Task: estimate the PBEsol result for FeRuZn₄ [No. 47].
Answer: cell volume 77.91 Å³, number of formula units Z 1 and volume per atom 12.99 Å³

Q: What does r2SCAN+rVV10 give for I₂La₂Ru [No. 164]?
A: The unit-cell volume is 172.7 Å³ and the number of formula units Z is 1.

Task: estimate the vdW-DF2 result for CuLa₂RuZn₄ [No. 38].
Answer: volume of the unit cell (16 atoms) 348.8 Å³

Task: estimate the Hartree-Fock result for K3InCl6 [R-3].
Answer: cell volume (hexagonal axes) 1023 Å³ and number of formula units Z 3

Task: estimate the HSE06 result for AuCdTi₄ [No. 59] (remark: doubtful: it relaxed to a cell whose proportions differ from the given one's by over 8%).
Answer: cell volume 209.5 Å³ and number of formula units Z 2

Task: estimate the r2SCAN+rVV10 result for Pb2SICl [Pnma].
Answer: cell volume 635.6 Å³ and number of atoms in the cell 20

Task: estimate the r2SCAN+D3(BJ) result for Hf₃NTi [No. 221].
Answer: conventional cell volume 86.43 Å³, number of formula units Z 1 and volume per atom 17.29 Å³

Q: What does CAM-B3LYP give for alpha-NbO₂ [No. 88]?
A: The unit-cell volume is 1124 Å³, the number of formula units Z is 32 and the volume per atom is 11.71 Å³.

Task: estimate the r2SCAN result for O₄Pa₂S [No. 166].
Answer: unit cell volume (hexagonal axes, Z = 3) 288.1 Å³

Task: estimate the LDA result for CrRh₂Sn [No. 139].
Answer: cell volume (Z = 2) 114.8 Å³

Task: estimate the PET-OMAD-S (machine-learned potential) result for La2Zn2Al4SiGe [Amm2].
Answer: volume of the unit cell 380.9 Å³ and number of formula units Z 2

Task: estimate the PBE result for CrN₃TiZr [No. 44].
Answer: volume of the conventional unit cell (Z = 2) 123.7 Å³ and volume per atom 10.31 Å³